compound & symmetry & theory & unit cell volume [Å³] & number of atoms in the cell \\
\hline
TaNb3O8 & P2/m & r²SCAN & 141.4 & 12 \\